HSE06 run on a-Hf0.3333O0.6667, Br interstitial, average over sites (remark: this method missed its lab check; a learned potential made the glass) finished: vertical trap level above the valence band edge for q = +1 → 0 = 5.13 eV, vertical charge transition level below the CBM, charge +1 to 0 = 0.46 eV, vertical trap level above the valence band edge for q = 0 → +1 = 0.26 eV, vertical charge transition level below the CBM, charge 0 to +1 = 5.30 eV, vertical trap level above the valence band edge for q = 0 → -1 = 3.18 eV, vertical charge transition level below the CBM, charge 0 to -1 = 2.43 eV
HSE06 run on a-Zr0.3333O0.6667, Nb replacing Zr, average over sites (remark: this method missed its lab check; a learned potential made the glass; only 1 of 6 sites gave a value) finished: vertical trap level above the valence band edge for q = 0 → -1 = 4.90 eV, vertical charge transition level below the CBM, charge 0 to -1 = 0.34 eV
HSE06 run on a-La0.4O0.6, Y replacing La, average over sites (remark: this method missed its lab check; a learned potential made the glass) finished: vertical trap level above the valence band edge for q = +1 → 0 = 2.38 eV, vertical charge transition level below the CBM, charge +1 to 0 = 2.40 eV
HSE06 run on a-Al0.25Hf0.125O0.625, S replacing Al, average over sites (remark: this method missed its lab check; a learned potential made the glass; often inside a band) finished: vertical trap level above the valence band edge for q = +2 → +3 = -0.41 eV, vertical charge transition level below the CBM, charge +2 to +3 = 6.24 eV